Simulation summary

* ordered Hg0.25Zn0.75S in P-43m, n-type conduction: r²SCAN + spin-orbit coupling absolute Seebeck coefficient S(T = 300 K) at doping level N = 1e+18 cm⁻³ -264 μV/K, absolute Seebeck coefficient S(T = 300 K) at doping level N = 1e+19 cm⁻³ -101 μV/K, absolute Seebeck coefficient S(T = 300 K) at doping level N = 1e+20 cm⁻³ -27 μV/K
* Zn0.56Ge0.3Sn0.14O1.44 glass: r²SCAN+rVV10 (remark: a learned potential made the glass) κ_min (Cahill-Pohl, 300 K) 0.94 W/m·K, high-T Cahill-Watson-Pohl minimum thermal conductivity 1.1 W/m·K, longitudinal sound velocity 5.03 km s⁻¹, shear wave velocity 2.55 km s⁻¹
* ordered ZnS0.25Se0.75 in P3m1, under an applied pressure of 1.5 GPa: HSE06 lowest zone-center optical phonon frequency (negative if imaginary) 44.08 cm-1
* B4 Ba3 H12 O3 in Cmc21: r2SCAN Bader volume averaged over Ba sites 25.9 Å^3, Bader volume averaged over H sites 11.0 Å^3, Bader volume averaged over B sites 3.4 Å^3, Bader volume averaged over O sites 17.6 Å^3
* Bi1 Fr3 in P63/mmc: PBEsol E_form -0.30 eV/atom
* C11H11Fe2NO7S2 in P-1: r²SCAN+rVV10 energy above the convex hull 298 meV per atom, cohesive energy per atom 4.86 eV/atom, volumetric mass density 1.91 g cm⁻³
* ZnO(10-10) contacted by TmAu(100): r²SCAN+rVV10 with HSE06 band edges (remark: this method failed a lab check: a barrier's change between two metals on one substrate; 4f levels left out) Φ_Bn -0.173 eV, Φ_Bp 2.69 eV
* ordered K2.5Na0.5OBr in Amm2: r²SCAN+rVV10 abs(C_Q) for O 0.837 MHz, max. NQR freq. (O) 0.251 MHz
* P2 Te3 in C2/m: LDA DOS within ~0.2 eV of E_F 0.106 states/eV per atom, polycrystalline shear modulus in the Voigt-Reuss-Hill approximation 26.04 GPa, polycrystalline Young's modulus (Hill) 65.77 GPa, Voigt-Reuss-Hill Poisson ratio ν_VRH 0.263
* As2 B4 P3 Sb1 in R3m, under an applied pressure of 6 GPa: vdW-DF2 DOS within ~0.2 eV of E_F 0.111 states/eV per atom
* indium(I) chloride in Cmcm, n-type conduction: r²SCAN + spin-orbit coupling largest ratio of power factor to scattering time at 300 K 9.3 ×10¹⁰ W/(m K² s), largest ratio of power factor to scattering time at 600 K 27 ×10¹⁰ W/(m K² s), largest ratio of power factor to scattering time at 900 K 48 ×10¹⁰ W/(m K² s)
* Sc2TaC2 in C2/c: PBEsol bulk modulus 150 GPa